Simulation summary

When monoclinic Zr2HfTaC2N2 (C2/m) (on the lattice of Ti2HfTaC2N2) is calculated with HSE12s, the calculated bandgap energy is 0.00 eV.
We ran HISS on tetragonal HfZrNbSb (I4/mmm) (on the lattice of ZrTiNbSb) and found that its calculated bandgap energy is 0.00 eV.
When orthorhombic Dy2Al2TeSe5 (Amm2) is calculated with HSE06 (remark: 4f levels left out), the calculated bandgap energy is 1.07 eV.
We ran HISS on tetragonal Zr2AuAg (P4/mmm) (on the lattice of Zr2AuZn) and found that its calculated bandgap energy is 0.00 eV.
When Ba3Ag3Cd2InGe6 (F222) (+1.12% shear strain between [010] and [100]) is calculated with r²SCAN, the calculated bandgap energy is 0.00 eV.
When monoclinic In5GaSb6(1 0 0) surface (C2) (13.7 Å film) is calculated with r2SCAN+D4, the calculated bandgap energy is 0.73 eV.
We ran HSE06 on triclinic K2BaBr6 (P-1) and found that its calculated bandgap energy is 3.07 eV.
When cubic NaVBr6 (F-43m) is calculated with evGW@r2SCAN, the calculated bandgap energy is 2.71 eV.